First-principles data

Crystal	Space group	Case	Method	Result	expt.
Hf2MnIr	R-3m	-	DFT (r2SCAN)	density 14.30 g/cm³; cohesive energy 6.33 eV/atom; states at Fermi level 0.54 per eV per atom	-
Gd2Pb	P63/mmc	-	DFT (r2SCAN)	density 9.88 g/cm³; energy above competing phases -16 meV/atom; cohesive energy 4.26 eV/atom; states at Fermi level 0.21 per eV per atom	-
Ba₃Cu₂Ag₄Ge₆	I4/mmm	-	DFT (r2SCAN)	density 7.10 g/cm³; cohesive energy 3.59 eV/atom; states at Fermi level 0.365 per eV per atom	-
ThNiP	P6₃/mmc	-	DFT (r2SCAN)	density 9.69 g/cm³; energy above competing phases -48 meV/atom; cohesive energy 5.96 eV/atom; states at Fermi level 0.77 per eV per atom	-
Rb₃Au₃Sb₂	R3̄m	-	r²SCAN+rVV10	density 7.02 g/cm³; energy above competing phases -35 meV/atom; cohesive energy 2.95 eV/atom	-
Li₂TeF₆	P31m	-	DFT (r2SCAN)	density 4.15 g/cm³; energy above competing phases 51 meV/atom; cohesive energy 3.81 eV/atom	-
CaMnGa₂Ge	P4/nmm	-	DFT (r2SCAN)	density 5.24 g/cm³; energy above competing phases -2 meV/atom; cohesive energy 3.44 eV/atom; states at Fermi level 0.18 per eV per atom	-
InVO4	I41/a	-	DFT-PBEsol	density 5.822 g/cm³; mean distance to the nearest neighbour 1.816 Å; lattice constant a 4.905 Å; lattice constant c 10.90 Å; mean distance from In to its 8 nearest neighbours 2.278 Å	InVO4 (phase not stated): density = 4.61 g/cm³ (crystalline phase)
RuIrGeTi	P4mm	-	DFT (r2SCAN)	density 11.94 g/cm³; mean distance to the nearest neighbour 2.629 Å; lattice constant a 3.151 Å; lattice constant c 5.796 Å; mean distance from the Ti site to its 8 nearest neighbours 2.671 Å	-
Th2S3-type Ti₂O₃	-	-	DFT-PBE	density 5.15 g/cm³; energy above competing phases 57 meV/atom; cohesive energy 6.82 eV/atom; states at Fermi level 0.43 per eV per atom	Ti2O3 (R-3c): cohesive energy = 6.7 eV per atom (heat of atomization of crystalline solid); Ti2O3 (corundum type, R-3c): density = 4.59 g/cm³ (298 K)
Sn₃PbSe₄	Pm3̄m	-	DFT-PBEsol	density 6.811 g/cm³; mean distance to the nearest neighbour 2.992 Å; lattice constant a 5.985 Å; mean distance from Pb to its 6 nearest neighbours 2.992 Å; mean distance from Sn to its 6 nearest neighbours 2.992 Å	-
hexagonal NiSb	-	-	DFT-PBEsol	density 8.900 g/cm³; mean distance to the nearest neighbour 2.565 Å; lattice constant a 3.914 Å; lattice constant c 5.075 Å; mean distance from the Sb site to its 6 nearest neighbours 2.592 Å	density = 8.74 g/cm³ (breithauptite, X-ray density), a = 3.94, c = 5.14 Å (NiAs type)
W3B2P2	Cmmm	no spin	DFT-PBE	density 12.13 g/cm³; cohesive energy 6.55 eV/atom; states at Fermi level 0.35 per eV per atom	-
ordered Rb₀.₅Na₀.₅NiF₃	R32	-	r²SCAN+rVV10	density 4.52 g/cm³; energy above competing phases 39 meV/atom; cohesive energy 4.30 eV/atom	-
NaCl-type SnTe	-	-	r²SCAN+rVV10	density 6.45 g/cm³; energy above competing phases -39 meV/atom; cohesive energy 3.27 eV/atom	density = 6.15 g/cm³ (solid at the melting point), cohesive energy = 568 kJ/mol (heats of formation)
NdRuSi	P4/nmm	-	DFT (r2SCAN)	density 7.36 g/cm³; energy above competing phases -33 meV/atom; states at Fermi level 0.68 per eV per atom	-
TaMoN	P4/nmm	-	optB86b-vdW	density 13.06 g/cm³; energy above competing phases 4 meV/atom; states at Fermi level 0.25 per eV per atom	-
OsBeSi	Fdd2	-	DFT (r2SCAN)	density 11.10 g/cm³; energy above competing phases -121 meV/atom; cohesive energy 6.04 eV/atom	-
Re3OsN	P-3m1	-	DFT (r2SCAN)	density 20.09 g/cm³; cohesive energy 7.18 eV/atom; states at Fermi level 0.315 per eV per atom	-
TmCoIrB₂	Fdd2	-	DFT-PBE	density 11.17 g/cm³; states at Fermi level 0.45 per eV per atom	-
KCrF3	I4/mcm	-	r²SCAN+U	density 3.35 g/cm³	-
ThAsN	P4/nmm	-	r²SCAN+rVV10	density 8.48 g/cm³; energy above competing phases 36 meV/atom; cohesive energy 6.27 eV/atom; states at Fermi level 0.22 per eV per atom	-
TiAuB	P3̄m1	-	DFT-PBE	density 10.70 g/cm³; energy above competing phases 92 meV/atom; cohesive energy 5.53 eV/atom; states at Fermi level 0.42 per eV per atom	-
VMo₂Si₆	C222	-	DFT (r2SCAN)	density 5.82 g/cm³; energy above competing phases 20 meV/atom; cohesive energy 5.33 eV/atom; states at Fermi level 0.27 per eV per atom	-